Simulation summary

L12 LiAu3 by LDA -> unit-cell volume (Z = 1) 61.28 Å³, volume per atom 15.32 Å³